{"formula": "K4CaNp3O12", "sg": "Im-3m", "xc": "r2SCAN+U", "net moment [μB/formula unit]": 0.00}
{"formula": "KOH·3H2O", "sg": "Cmm2", "xc": "r2SCAN+rVV10", "magnetic moment per formula unit [μB]": 0.00}
{"formula": "LaVB2", "sg": "Pnma", "xc": "DFT (PBE)", "net moment m per formula unit [μB]": 0.00}
{"formula": "Ba2ZnO3", "sg": "Imm2", "xc": "DFT (r2SCAN)", "total magnetic moment per formula unit [μB]": 0.00}
{"formula": "MnNiS2", "sg": "R3m", "xc": "DFT (LDA)", "remark": "not the ground state", "net magnetic moment [μB/formula unit]": 1.93}
{"formula": "Nb2S", "sg": "P4/nmm", "xc": "DFT (r2SCAN)", "magnetic moment [μB/formula unit]": 0.00}
{"formula": "TiCrIr2", "sg": "I4/mmm", "xc": "DFT (r2SCAN)", "magnetic moment per formula unit [μB]": 0.00}
{"formula": "Ca3Al2Ge3O12 garnet", "xc": "hybrid DFT (HSE06)", "net magnetic moment [μB/formula unit]": 0.00}
{"formula": "AgNi3O2F6", "sg": "P-3m1", "xc": "r2SCAN+U", "total magnetic moment [μB/formula unit]": 3.0}
{"formula": "CsHgNiF6", "sg": "Imma", "xc": "PBE+U", "magnetic moment per formula unit [μB]": 0.00}
{"formula": "In15VSe16S8", "sg": "Cm", "xc": "r2SCAN+rVV10", "remark": "the magnetic order is undecided", "total spin moment [μB/formula unit]": 2.0}
{"formula": "Fe4Pt3Mn", "sg": "Pmmm", "xc": "DFT (PBEsol)", "remark": "another spin order may be lower", "total magnetic moment [μB/formula unit]": 15.00}
{"formula": "Ti6MnGe", "sg": "Cmc21", "xc": "DFT (r2SCAN)", "total spin moment per formula unit [μB]": 0.00}
{"formula": "WVS3Se", "sg": "P3m1", "xc": "PBE+D3(BJ)", "remark": "another spin order may be lower", "magnetic moment per formula unit [μB]": 0.82}
{"formula": "RbPb(CO3)Cl", "sg": "P-6m2", "xc": "DFT (r2SCAN)", "net magnetic moment [μB per formula unit]": 0.00}
{"formula": "CsMnVF6", "sg": "P-31m", "xc": "DFT (LDA)", "remark": "another spin order may be lower", "net magnetic moment [μB/formula unit]": 7.00}
{"formula": "ZrNbSi", "sg": "Pnma", "xc": "DFT (r2SCAN)", "total magnetic moment per formula unit [μB]": 0.00}
{"formula": "Sc5Si3", "sg": "P63/mcm", "xc": "DFT (PBE)", "total magnetic moment per formula unit [μB]": 0.00}
{"formula": "palladium metaarsenate", "sg": "P-31m", "xc": "DFT (r2SCAN)", "total magnetic moment [μB/formula unit]": 0.00}
{"formula": "ZrVS4", "sg": "P-3m1", "xc": "r2SCAN+D3(BJ)-ATM", "remark": "another spin order may be lower", "magnetic moment per formula unit [μB]": 1.01}
{"formula": "LiLaAsH", "sg": "P-6m2", "xc": "DFT (r2SCAN)", "total magnetic moment [μB per formula unit]": 0.00}
{"formula": "B2O3", "sg": "P32", "xc": "DFT (r2SCAN)", "net moment [μB/formula unit]": 0.00}
{"formula": "PbPoO3", "sg": "Cc", "xc": "r2SCAN+rVV10", "total spin moment [μB/formula unit]": 0.00}
{"formula": "Ba2MnS3", "sg": "Pnma", "xc": "HISS", "remark": "not the ground state", "net moment per formula unit [μB]": 5.00}